Computed values

compound & space group & system & functional & result \\
\hline
Sr2ZnSi3 & Imm2 & spin-orbit: if heavy & r2SCAN meta-GGA & logarithmic moment ω$_{log}$ of the Eliashberg spectral function at the r2SCAN level, after any spin-orbit correction 17.7 meV; r2SCAN London penetration depth λ$_{L}$ in the clean limit, including any SOC correction 62 nm; intrinsic coherence length ξ$_{0}$ (r²SCAN, SOC-corrected where applicable) 287 nm; r2SCAN Fermi-surface spread of the superconducting gap Δ$_{k}$, including any spin-orbit correction 66 %; electron–phonon coupling constant times mean square phonon energy (r2SCAN, including any spin–orbit correction) 280 meV² \\
trigonal ZnCa$_{2}$C$_{6}$ & No. 164 & spin-orbit: if heavy & r2SCAN meta-GGA & logarithmic moment ω$_{log}$ of the Eliashberg spectral function at the r2SCAN level, after any spin-orbit correction 16.9 meV; r2SCAN London penetration depth λ$_{L}$ in the clean limit, including any SOC correction 57 nm; intrinsic coherence length ξ$_{0}$ (r²SCAN, SOC-corrected where applicable) 4066 nm; electron–phonon coupling constant times mean square phonon energy (r2SCAN, including any spin–orbit correction) 1404 meV² \\
rhombohedral Ga$_{2}$Nb$_{3}$Ti$_{3}$ & No. 155 & spin-orbit: if heavy & r2SCAN meta-GGA & logarithmic moment ω$_{log}$ of the Eliashberg spectral function at the r2SCAN level, after any spin-orbit correction 13.9 meV; r2SCAN London penetration depth λ$_{L}$ in the clean limit, including any SOC correction 92 nm; intrinsic coherence length ξ$_{0}$ (r²SCAN, SOC-corrected where applicable) 4 nm; r2SCAN Fermi-surface spread of the superconducting gap Δ$_{k}$, including any spin-orbit correction 42 %; electron–phonon coupling constant times mean square phonon energy (r2SCAN, including any spin–orbit correction) 459 meV²; depairing current density J$_{d}$ of the defect-free crystal 271 MA/cm² \\